First-principles data

Rh2UO6 in #136 (300 K) was studied in r²SCAN, where its intragranular κ_lat along the a axis (grain size 100 nm) equals 12 W m-1 K-1, its grain-interior phonon thermal conductivity parallel to b at 100 nm grain size equals 12 W m-1 K-1 and its grain-interior phonon thermal conductivity parallel to c at 100 nm grain size equals 12 W m-1 K-1.